Within the study of adsorption in HSE06 (starting from r2SCAN+rVV10's structures), the (1 1 2) surface plane of Cu₃SbTe₄ (space group I-42m, No. 121) (remark: on one of two sides that nearly tie) is found to have an adsorption energy of O by HSE06 of 2.18 eV, an adsorption energy of S by HSE06 of 0.99 eV and an adsorption energy of O less that of S by HSE06 of 1.19 eV.